Calculated properties

V2MoS6 (space group C2/m) by r2SCAN+rVV10 => layer-to-layer distance in the crystal 6.01 Å, shortest interlayer contact 3.43 Å